Calculated properties

## cubic HfSr6O8 in Fm-3m, #225
r2SCAN meta-GGA results
phonon cutoff frequency: 581 1/cm
mean vibrational frequency: 256 1/cm
first-moment Debye temperature: 492 K
max. phononic bandgap width: 65 1/cm
zero-point energy (ZPE): 47.7 meV/atom
constant-volume specific heat (Cv, 298 K): 0.388 kJ/(kg K)